Simulation summary

cubic As12CaIr4 (Im-3, no. 204) by r²SCAN -> minimum Ir–As interatomic distance 2.47 angstrom, minimum Ca–As interatomic distance 3.22 angstrom
orthorhombic C2CoY (Amm2, no. 38) by r²SCAN -> shortest C–C bond length 1.38 angstrom, minimum Co–C interatomic distance 1.92 angstrom, minimum Y–C interatomic distance 2.63 angstrom